* LiMgScNb6O11(001) (#11): r²SCAN (remark: on (001), C next to Sc, H to O) adsorption energy ΔE_ads of CH4 dissociated into neighboring fragments, calculated with r2SCAN -0.95 eV